DFT results

| Compound | Space group | Method | Formation enthalpy [eV per atom] |
|---|---|---|---|
| rhombohedral CaSrN | No. 160 | optB86b-vdW | -0.79 |